C5H5N3Te [P-1, No. 2] / r²SCAN+rVV10 / volume of the conventional unit cell 335.3 Å³ / number of atoms in the cell 28
Tb2Mg7Ru [P4/mmm] / r2SCAN / volume of the unit cell 228.8 Å³ / number of atoms in the cell 10
Cs2CuScI6 [Fm-3m] / r²SCAN+rVV10 / cell volume V 1515 Å³ / number of formula units Z 4
Ti15MnC15H [R-3m] / r2SCAN / unit cell volume (hexagonal axes) 965.8 Å³ / number of atoms in the cell 96 / volume per atom 10.06 Å³
L10 PtZn [P4/mmm, No. 123] / PBE / unit cell volume 29.24 Å³ / number of atoms in the cell 2
Ta3AlC2 [P63/mmc] / PBE / conventional cell volume 159.3 Å³ / number of formula units Z 2
Hf4In [Immm, No. 71] / PET-OMat-S (machine-learned potential) / unit cell volume 223.2 Å³ / number of formula units Z 2
rocksalt lutetium monosulfide [Fm-3m, No. 225] / PBE+D3(BJ) / unit cell volume (Z = 4) 150.4 Å³
vanadium digermanide (VGe2) [P6222, No. 180] / r2SCAN / conventional cell volume 129.7 Å³ / number of formula units Z 3 / volume per atom 14.42 Å³
Ag16PtUTa14O48 [R-3] / r²SCANh / unit cell volume (hexagonal axes) 2904 Å³ / number of formula units Z 3 / volume per atom 12.10 Å³
Mo3Co3Al2 [R32, No. 155] / r2SCAN / conventional cell volume (hexagonal axes, Z = 3) 317.6 Å³
rubidium metatitanate (Rb2TiO3) [C2/m, No. 12] / r2SCAN / unit cell volume 486.2 Å³ / number of formula units Z 4 / volume per atom 20.26 Å³
Rb2KZrTeBrF4 [I4mm, No. 107] / r2SCAN / volume of the conventional unit cell (20 atoms) 563.0 Å³
Cd3MgS2Se2 [Cmmm] / MACE-MPA-0 (machine-learned potential) / unit cell volume 347.0 Å³ / number of formula units Z 2
BSiGeP [P-4, No. 81] / PBEsol / volume of the unit cell 253.7 Å³ / number of atoms in the cell 16 / volume per atom 15.86 Å³
ordered CsCl0.5Br0.5 [P4/mmm, No. 123] / LDA / unit cell volume (4 atoms) 135.2 Å³
Hg2ZnSeTe2 [Imm2, No. 44] / LDA / cell volume 362.4 Å³ / number of atoms in the cell 12
NdTmSiO5 [P21/c] / r2SCAN / unit-cell volume (Z = 4) 409.9 Å³ / volume per atom 12.81 Å³
LiMgTiWO6 [R3, No. 146] / r²SCAN+rVV10 / conventional cell volume (hexagonal axes, 30 atoms) 305.7 Å³ / volume per atom 10.19 Å³
ordered W0.5Mo0.5F3 [R-3, No. 148] / r²SCAN+U / unit cell volume (hexagonal axes) 341.5 Å³ / number of atoms in the cell 24
FeCo6Si3 [P21/m, No. 11] / r2SCAN / unit cell volume 213.8 Å³ / number of atoms in the cell 20
LaAuGa2 [R-3m, No. 166] / PET-OMAD-S (machine-learned potential) / volume of the conventional unit cell (hexagonal axes, Z = 3) 255.3 Å³
MgLa2Ag [Fm-3m, No. 225] / OFR2 / unit cell volume (Z = 4) 457.4 Å³
Ga2PN [P-4m2, No. 115] / PBE / conventional cell volume 63.84 Å³ / number of atoms in the cell 4
LiZnIn3Bi4 [P-43m] / r²SCAN+rVV10 / conventional cell volume 291.9 Å³ / number of atoms in the cell 9
SrTiIrGa [F-43m] / SevenNet-l3i5 (machine-learned potential) / unit cell volume 284.2 Å³ / number of atoms in the cell 16
Ta5Ir4Au [P4/mmm, No. 123] / r2SCAN / volume of the conventional unit cell 161.2 Å³ / number of atoms in the cell 10
HfPtO4 [I41md, No. 109] / PBEsol / volume of the conventional unit cell 279.9 Å³ / number of formula units Z 4 / volume per atom 11.66 Å³
Cs2SeSO5 [P1, No. 1] / PBEsol / conventional cell volume (9 atoms) 213.7 Å³
aluminium trichloride (AlCl3) [C2/m, No. 12] / PBE0 / cell volume 416.0 Å³ / number of formula units Z 4 / volume per atom 26.00 Å³
Ga2GeTe [Pmn21, No. 31] / r²SCAN+rVV10 / cell volume (8 atoms) 210.0 Å³
D03 Ta3W / r2SCAN / unit cell volume 278.0 Å³ / number of formula units Z 4